First-principles data

When VPdF6 (space group P-1, No. 2) is calculated with r2SCAN+U, the B/G ratio is 1.29, the v_l is 3.73 km s⁻¹, the transverse elastic wave velocity v_t is 2.30 km s⁻¹, the average sound velocity is 2.54 km s⁻¹, the Θ_D is 323 K and the glass limit of κ_lat is 0.84 W m-1 K-1.

When the (111) In2Sc6O surface (space group Fm-3m, No. 225) (thickness t = 15.4 Å) is calculated with r2SCAN+D3(BJ), the DOS within ~0.2 eV of E_F is 1.200 states/eV per atom.

We ran r²SCAN on AuCu3-type In3Yb and found that its unscreened Drude plasma frequency ħω_p is 5.42 eV, its energy of the lowest-lying plasmon is 12.15 eV, its quasi-static Q_LSPR (−ε_1/ε_2) at 633 nm is 1.2, its opaque-surface solar absorptance α_sol is 22 %, its T_lum (film thickness 10 nm) is 17 % and its mean interband ε″ (800–2500 nm) is 77.

We ran DFT-LDA on Al8Y3Ba (space group P3m1, No. 156) and found that its DOS within ~0.4 eV of E_F is 0.556 states/eV per atom.

We ran r²SCAN on the (111) RuC surface (space group F-43m, No. 216) (remark: may be polar) and found that its surface energy is 2.1 J m⁻².

When Rb6OTe2 (space group P-3m1, No. 164) (with the lattice vectors of Cs6OTe2) is calculated with GGA-PBEsol (remark: doubtful), the average ε_∞ is 4.176 and the zero-frequency electronic refractive index (directional average) is 2.043.

When GaInP2 (space group Pmn21, No. 31) is calculated with HSE, the magnetic moment per atom is 0.0 μB/atom.

When ScCu2O4 (space group I41/a, No. 88) is calculated with r²SCAN (remark: In frozen waves, with the same functional and other k-points, the mode nearest to the one at 284 cm⁻¹ lies at 296, so that frequency is doubtful), the pressure dependence ∂ν_i/∂P of the highest-frequency vibration is 4.1 cm-1/GPa, the Grueneisen coefficient of the highest-lying vibrational mode is 1.14, the minimum phonon Gruneisen parameter with a low-frequency cutoff of 50 cm-1 is 0.11 and the bulk modulus B is 185 GPa.